First-principles data

formula  symmetry  case  method  remark  Eb of one added B atom [eV]
Cu5Ge2  Cmcm  interstitial B  r2SCAN  sensitive to the k-mesh  -1.19